At the r2SCAN+rVV10 level, Rb2Hg2SnI4 (I4/mmm) shows a reflectance (450 nm) of 23 %, a reflectance (550 nm) of 28 %, a reflectance (633 nm) of 27 % and a reflectance (650 nm) of 26 %.
At the r2SCAN level, Ti2Ni9Al (No. 123) shows a reflectance (450 nm) of 64 %, a reflectance (550 nm) of 65 %, a reflectance (633 nm) of 67 % and a reflectance (650 nm) of 68 %.
At the r2SCAN+rVV10 level, Na2CuSb2 (No. 12) shows a reflectance (450 nm) of 40 %, a reflectance (550 nm) of 34 %, a reflectance (633 nm) of 39 % and a reflectance (650 nm) of 39 %.
According to r2SCAN, Hf4NiPd (No. 124) has a reflectance (450 nm) of 48 %, a reflectance (550 nm) of 58 %, a reflectance (633 nm) of 61 % and a reflectance (650 nm) of 62 %.